Q: What does r2SCAN+D4 give for C3H3O2Br [#36]?
A: The unit cell volume (36 atoms) is 427.7 Å³.